First-principles data

HfZr5N3(131) slab (#65) / r2SCAN / work function: 3.08 eV